Computed values

[r2SCAN+rVV10] B1 YP: unit cell volume (Z = 4) = 182.0 Å³
[r2SCAN+U] BaZnCoF7 (P21/c): unit cell volume = 528.0 Å³, number of atoms in the cell = 40, volume per atom = 13.20 Å³
[LDA] antifluorite Li2S (Fm-3m): unit cell volume = 177.3 Å³, number of atoms in the cell = 12
[r2SCAN+rVV10] C10H11CrNO2 (P21/m): unit cell volume = 489.0 Å³, number of formula units Z = 2
[r²SCAN] La2MgO4 (C2/m): unit cell volume = 419.2 Å³, number of formula units Z = 4
[PBE] Ru2Rh3CoAl6 (Pmmm): unit cell volume = 158.7 Å³, number of atoms in the cell = 12, volume per atom = 13.23 Å³
[SevenNet-l3i5+D3(BJ) (machine-learned potential)] InN (F-43m): unit cell volume = 126.9 Å³, number of atoms in the cell = 8
[PBEsol] Ba4Tl3InP4 (Cm): unit cell volume = 738.9 Å³, number of atoms in the cell = 24, volume per atom = 30.79 Å³
[SevenNet-0 (machine-learned potential)] Rb2NiSb2 (Cmcm): unit cell volume = 667.4 Å³, number of atoms in the cell = 20
[HSE06] HfRh (Pmma): unit cell volume = 69.39 Å³, number of formula units Z = 2
[HSE06] Al3Ga2NPAs3 (Cm): unit cell volume (Z = 2) = 391.1 Å³
[PBE] Cs5GdTe4 (Pmmn): unit cell volume = 1236 Å³, number of formula units Z = 2
[r²SCAN] Li3Al2 (R-3m): unit cell volume (hexagonal axes) = 240.9 Å³, number of atoms in the cell = 15, volume per atom = 16.06 Å³
[PBEsol] Mg15Rh3Cu2Hg (C2/m): unit cell volume (Z = 2) = 803.3 Å³, volume per atom = 19.13 Å³
[HSEsol] LaNiZnGa2 (I-4m2): unit cell volume (10 atoms) = 180.9 Å³
[vdW-DF3-opt1] MgZnO2 (I41/amd): unit cell volume = 153.0 Å³, number of formula units Z = 4, volume per atom = 9.562 Å³
[rev-vdW-DF2] AlGaPbBr6 (R3): unit cell volume (hexagonal axes, 27 atoms) = 901.8 Å³
[PBEsol] TlHgInBr3Cl3 (P1): unit cell volume (Z = 1) = 288.2 Å³, volume per atom = 32.02 Å³
[LDA+U] rutile TiO2 (P42/mnm): unit cell volume = 62.08 Å³, number of atoms in the cell = 6
[PET-OMat-S (machine-learned potential)] Co2PtNiAl2 (P-4m2): unit cell volume (6 atoms) = 86.14 Å³
[r²SCAN] TiIn (P21/m): unit cell volume (4 atoms) = 76.48 Å³
[PET-OMat-S (machine-learned potential)] CuPt-ordered In2PAs (R3m): unit cell volume (hexagonal axes, 12 atoms) = 336.3 Å³
[r²SCAN] PoO2 (Pa-3): unit cell volume = 170.4 Å³, number of atoms in the cell = 12, volume per atom = 14.20 Å³
[rigid-ion Morse (force field)] Li2SiO3 (Cmc21): unit cell volume = 240.5 Å³, number of formula units Z = 4
[PBEsol] NaBrF2 (R-3m): unit cell volume (hexagonal axes, 12 atoms) = 221.2 Å³
[HSE12s] ScHf3O2S2 (P3m1): unit cell volume (8 atoms) = 112.1 Å³, volume per atom = 14.01 Å³
[r2SCAN+rVV10] CrW3C2N2 (P3m1): unit cell volume (8 atoms) = 77.62 Å³
[r2SCAN+rVV10] Ag2HgSiS4 (Pmn21): unit cell volume (16 atoms) = 351.8 Å³, volume per atom = 21.99 Å³
[LDA] B4AsBi3 (I-42m): unit cell volume = 285.6 Å³, number of formula units Z = 2, volume per atom = 17.85 Å³
[rMS-RPBEl] CaMg2Au2 (I4/mmm): unit cell volume = 229.1 Å³, number of formula units Z = 2
[PBEsol] Nb7W5 (Cmmm): unit cell volume (Z = 2) = 398.2 Å³
[LDA] rock-salt BaS (Fm-3m): unit cell volume = 248.6 Å³, number of formula units Z = 4